According to r2SCAN+DMFT at 600 K with no U on the anions and a fixed double counting, cubic iron aluminum sulfide Fe$_5$AlS$_8$ [F$\bar{4}$3m, No. 216] (double counting: fixed, bands: r2scan, kelvin: 600, wavelength: 5000) has a PM-phase bandgap E$_g$ in the DMFT calculation of optical spectra of 0.0 eV, a R(5000 nm) from DMFT of 61 %, an absorption coefficient at a wavelength of 5000 nm from dynamical mean-field theory of 9.9 per μm, a ∫σ$_{DMFT}$(ω)dω/∫σ$_{band}$(ω)dω for ħω below 0.5 eV of 99 %, a solar absorptivity of the planar metal surface from dynamical mean-field theory of 51 % and a DMFT-calculated visible light transmission (VLT) through a 10 nm metal layer of 30 %.